We ran r²SCAN+U+rVV10 on orthorhombic NH4CuPO4·H2O (Pmn2_1, orthorhombic) and found that its magnetic moment is 1.00 μB per formula unit.

When hexagonal CaAu5 (P6/mmm, hexagonal) is calculated with r²SCAN, the net magnetic moment is 0.00 μB per formula unit.

When trigonal MoZnInF6 (P312, trigonal) is calculated with N12, the magnetic moment is 3.00 μB/formula unit.

We ran r²SCAN+rVV10 on monoclinic PtSnTe (P2_1/c, monoclinic) and found that its net magnetic moment is 0.00 μB/formula unit.

We ran r²SCAN on triclinic MnCdZn14Ge16As24P8 (P1, triclinic) and found that its net moment per formula unit is 0.00 μB.

When monoclinic LiAl2Br6Cl (P2_1, monoclinic) is calculated with r²SCAN+rVV10, the magnetic moment per formula unit is 0.00 μB.

When cubic HfMnFeIn (F-43m, cubic) is calculated with r²SCAN (remark: the magnetic order is undecided), the magnetic moment per formula unit is 4.46 μB.

When Fe8Co2Ge (C2/m) is calculated with r²SCAN, the total spin moment is 24.30 μB per formula unit.

When hexagonal Y5Si3C (P6_3/mcm, hexagonal) is calculated with r²SCAN, the total spin moment is 0.00 μB per formula unit.

When hexagonal ZrCo3Be2 (P6/mmm, hexagonal) is calculated with PBE, the magnetic moment per formula unit is 1.18 μB.

We ran HSE06 on triclinic Pt2Sc23Ga7O48 (P1, triclinic) and found that its net moment is 0.00 μB/formula unit.

When Ba6MgAu2 (Immm) is calculated with r²SCAN, the total magnetic moment is 0.44 μB/formula unit.

We ran r²SCAN+rVV10 on trigonal Hf2GeTe2 (P-3m1, trigonal) and found that its total magnetic moment is 0.00 μB per formula unit.

When trigonal Ba24Ir(BO3)8P7 (P-3m1, trigonal) is calculated with r²SCAN, the total magnetic moment per formula unit is 0.00 μB.

When monoclinic Cs2SnTe3 (C2/m, monoclinic) is calculated with r²SCAN, the total magnetic moment per formula unit is 0.00 μB.

When CsXe34I (P-6m2) is calculated with rev-vdW-DF2, the total spin moment per formula unit is 0.00 μB.

We ran rev-vdW-DF2 on rhombohedral Sb2Se2S (R-3m, rhombohedral) and found that its total spin moment per formula unit is 0.00 μB.

When trigonal PdNi6Co2In3 (P3m1, trigonal) is calculated with MS1 (remark: another spin order may be lower), the total magnetic moment is 5.32 μB per formula unit.

When FeTe2O5Br (P21/c) is calculated with r²SCAN+D3 (remark: in its own antiferromagnetic order), the magnetic moment is 0.00 μB per formula unit.

When orthorhombic CdCrBO4 (Ccc2, orthorhombic) is calculated with PBE+U (remark: another spin order may be lower), the net moment per formula unit is 3.00 μB.

We ran r²SCAN on hexagonal SrW4Ge (P-6m2, hexagonal) and found that its magnetic moment per formula unit is 0.00 μB.

We ran r²SCAN+rVV10 on tetragonal Ca2TeS (I-42d, tetragonal) and found that its total magnetic moment is 0.00 μB/formula unit.

We ran r²SCAN on monoclinic ZrTiC (C2/m, monoclinic) and found that its total magnetic moment is 0.00 μB per formula unit.

When CsCl-type ScCo is calculated with PBE, the magnetic moment per formula unit is 0.00 μB.